Calculated properties

Compound & Symmetry & Functional & Result \\
\hline
ScAuSi & Pnma & r2SCAN meta-GGA & unit-cell volume 208.6 Å³; number of formula units Z 4 \\
BeAu & Pm-3m & DFT (PBEsol) & unit-cell volume 25.10 Å³; number of formula units Z 1 \\
Ag3NbO4 & C2/c & DFT (PBEsol) & unit-cell volume (32 atoms) 475.6 Å³ \\
Mg3Cd2Zn3S8 & Cmm2 & DFT (PBEsol) & unit-cell volume 696.1 Å³; number of atoms in the cell 32 \\
Hf2CuAl & Pmmm & BEEF-vdW & unit-cell volume (4 atoms) 71.91 Å³; volume per atom 17.98 Å³ \\
zinc-blende GeC & - & r2SCAN meta-GGA & unit-cell volume 95.52 Å³; number of formula units Z 4 \\
Si3C2 & R3m & rev-vdW-DF2 & unit-cell volume (hexagonal axes, Z = 6) 358.2 Å³; volume per atom 11.94 Å³ \\
SrNbAsO2 & P4/mmm & DFT (PBEsol) & unit-cell volume (5 atoms) 85.42 Å³ \\
KAtF6 & Fm-3m & PBE0 & unit-cell volume (Z = 4) 837.4 Å³ \\
MnPd2Al & I4/mmm & DFT (PBEsol) & unit-cell volume 112.3 Å³; number of atoms in the cell 8; volume per atom 14.03 Å³ \\
Ac2AgAl & Fm-3m & r2SCAN meta-GGA & unit-cell volume (16 atoms) 505.4 Å³ \\
Ga7N2P5 & R3m & GFN1-xTB (tight binding) & unit-cell volume (hexagonal axes) 837.5 Å³; number of atoms in the cell 42; volume per atom 19.94 Å³ \\
Cu3VO4 & I-42m & r2SCAN meta-GGA & unit-cell volume 183.5 Å³; number of formula units Z 2 \\
Si16S31 & P1 & r2SCAN+rVV10 & unit-cell volume (Z = 1) 1029 Å³ \\
FeCoPtNi & Pmmm & PW91 & unit-cell volume (Z = 1) 49.94 Å³; volume per atom 12.49 Å³ \\
GePb2O6 & C222 & DFT (PBE) & unit-cell volume (18 atoms) 408.4 Å³ \\
Ta3Ti3Ir2 & R32 & DFT (PBEsol) & unit-cell volume (hexagonal axes) 381.3 Å³; number of formula units Z 3; volume per atom 15.89 Å³ \\
PdAu2 & Cmmm & EAM (force field) & unit-cell volume (Z = 4) 194.5 Å³; volume per atom 16.21 Å³ \\
NbP & P-6m2 & DFT (PBEsol) & unit-cell volume (2 atoms) 31.14 Å³ \\
ZrO2 & P4_2/nmc & DFT (PBEsol) & unit-cell volume 66.59 Å³; number of atoms in the cell 6; volume per atom 11.10 Å³ \\
LaIr5 & P6/mmm & SevenNet-0 (machine-learned potential) & unit-cell volume 109.1 Å³; number of formula units Z 1 \\
Ga2AlNAs2 & P3m1 & DFT (PBEsol) & unit-cell volume 109.8 Å³; number of atoms in the cell 6; volume per atom 18.30 Å³ \\
Zr3Pt2NiSi3 & P3m1 & r2SCAN meta-GGA & unit-cell volume (Z = 1) 162.9 Å³; volume per atom 18.10 Å³ \\
TlNbI3Br2Cl & Cc & r2SCAN+rVV10 & unit-cell volume 1128 Å³; number of atoms in the cell 32; volume per atom 35.26 Å³ \\